Formula & Space group & Functional & Result \\
\hline
Ba2Al7Sn & P-4m2 & r²SCAN & 400–700 nm absorption cross section per volume of a sphere in water in the small-particle limit 11 μm²/μm³; 700–1350 nm absorption cross section per volume of a sphere in water in the small-particle limit 4.1 μm²/μm³ \\
Na$_{6}$ZnSn$_{2}$ & C2/m, #12 & r²SCAN & C46 -4.4 GPa \\